Calculated properties

C10H16N2O7 [P1] / r2SCAN+rVV10 / C 2p electron count per atom (filled states): 2.5 / barycentre of the filled part of the C 2p band referenced to the valence band edge Ev: -5.44 eV / H 1s electron count per atom (filled states): 0.5 / barycentre of the filled part of the H 1s band referenced to the valence band edge Ev: -6.39 eV / O 2p electron count per atom (filled states): 4.7 / barycentre of the filled part of the O 2p band referenced to the valence band edge Ev: -3.87 eV
cubic Y2O3 [Ia-3], Y vacancy / PBE0 (remark: the host may rearrange around v_Y(+2); the host may rearrange around v_Y(+1); a lower state of v_Y(+2) may be missing) / ε(+/2+) − Ev: 1.07 eV
TiTa2Mo [P4/mmm] / DFT (r2SCAN) / Fermi-level DOS including spin-orbit effects: 1.09 per eV per atom
Sr3La2UN6 [C2/m] / DFT (r2SCAN) / hole eff. mass (b direction): 1.5 m_e / hole eff. mass (2° from a): 1.6 m_e / hole effective mass at 2° from the normal to the ab plane: 2.3 m_e
Ba6Ni3O11 [Immm] / DFT (r2SCAN) / modulus of elasticity in shear: 43 GPa / elastic modulus (E): 113 GPa
Ce3Sn [Pm-3m] / DFT (r2SCAN) / magnetic moment per atom: 1.25 Bohr magnetons per atom
CaZnSi [Pnma] / DFT (r2SCAN) / ρλ figure of merit along the worst transport axis: 88.5 ×10⁻¹⁶ Ω m²
V5Mn4Co [P4/mmm] / DFT (r2SCAN) / elastic tensor component C11: 205 GPa / elastic tensor component C12: 56.4 GPa / elastic tensor component C13: 47.6 GPa / elastic tensor component C33: 254 GPa / elastic tensor component C44: 83.8 GPa / elastic tensor component C66: 96.7 GPa
Ge(SO3)2 [P21/c], interstitial copper atom, optimal growth conditions for forming the defect / r2SCAN with HSE06 band edges (remark: further charges may be stable) / formation energy with the Fermi level at midgap: 1.39 eV
Yb2Au2Pb [P4/mbm] / hybrid DFT (HSE06) / near-Fermi-level density of states (DOS, window half-width ≈ 0.4 eV): 0.384 states/eV per atom
V2Ag3 [I4/mmm] / DFT (r2SCAN) / lowest zone-center optical phonon frequency (negative if imaginary): 68.30 1/cm
Co2Ni4In2BC [I4/mmm] / PBEsol+SOC / magnetic moment per atom: 0.13 Bohr magnetons per atom
La2Mg3SiP6 [Pnma] / DFT (r2SCAN) / zz component of the La electric-field-gradient tensor in its principal axis system: -4.96 ×10²¹ V/m² / asymmetry parameter of the electric field gradient at La: 0.89 / abs(CQ) for La: 24.7 MHz / frequency of the uppermost La NQR line: 4.84 MHz / zz component of the Si electric-field-gradient tensor in its principal axis system: 0.99 ×10²¹ V/m² / asymmetry parameter of the electric field gradient at Si: 0.42
CH2ClHgN5 [P21/c] / r2SCAN+rVV10 / average atomic basin volume of mercury from Bader analysis: 20.8 Å³ / average atomic basin volume of carbon from Bader analysis: 4.7 Å³ / average atomic basin volume of nitrogen from Bader analysis: 12.1 Å³ / average atomic basin volume of hydrogen from Bader analysis: 2.6 Å³ / average atomic basin volume of chlorine from Bader analysis: 28.1 Å³
Ni2PdSn4 [R-3m] / DFT (r2SCAN) / zz component of the Ni electric-field-gradient tensor in its principal axis system: -1.26 ×10²¹ V/m² / asymmetry parameter of the electric field gradient at Ni: 0.00 / abs(CQ) for Ni: 4.92 MHz / frequency of the uppermost Ni NQR line: 2.46 MHz / zz component of the Pd electric-field-gradient tensor in its principal axis system: -9.19 ×10²¹ V/m² / asymmetry parameter of the electric field gradient at Pd: 0.00
RhBr3 [C2/m], at 1 GPa / rVV10 / lowest zone-center optical phonon frequency (negative if imaginary): 71.80 1/cm
HfPd2In [Fm-3m] / hybrid DFT (HSE06) / theoretical E_gap: 0.00 eV [observed: band gap = 0 eV (Heusler, a metal, no gap)]
Zr2VIr3 [P63/mmc] / DFT (r2SCAN) / intensity reflection coefficient at 450 nm: 59 % / intensity reflection coefficient at 550 nm: 60 % / intensity reflection coefficient at 633 nm: 61 % / intensity reflection coefficient at 650 nm: 61 %
alpha-Co2P2O7 / r2SCAN+U / magnetic moment per atom: 0.00 Bohr magnetons per atom
C14H6CaCuN2O8 [P21/c] / r2SCAN+rVV10 shifted to the HSE06 gap / zero-frequency electronic refractive index: 1.78 / high-frequency relative permittivity: 3.18 / real part of the complex refractive index at 589 nm: 1.83 / long-wavelength birefringence: 0.427 / double refraction for 589 nm light: 0.466 / V-number: 25
K3Lu(BO3)2 [Pnnm] / DFT (r2SCAN) / theoretical minimum direct band gap: 3.77 eV
LaSiBO5 [P31], Si on B's site / hybrid DFT (HSE06) / ε(−/+) − Ev: 5.13 eV / Ec − ε(−/+): 2.04 eV
Sc2HfTe4 [C2/m] / r2SCAN+rVV10 (remark: metallic, and in good metals electrons carry most of the heat) / B/G ratio: 1.66 / longitudinal wave velocity: 3.93 km s⁻¹ / S-wave velocity VS: 2.27 km s⁻¹ / average sound speed v_avg: 2.52 km s⁻¹ / Debye temperature TD: 248 K / κ_min: 0.51 W m-1 K-1
LaTaSi3 [P63/mmc] / DFT (r2SCAN) / interband ε2 at 0.5 eV: 27 / interband ε2 at 0.75 eV: 30 / interband ε2 at 1 eV: 15 / interband ε2 at 1.25 eV: 13 / interband ε2 at 1.5 eV: 17 / interband ε2 at 2 eV: 21